α-Li3N by PET-MAD-S 1.6 (machine-learned potential) -> unit cell volume (4 atoms) 43.57 Å³, volume per atom 10.89 Å³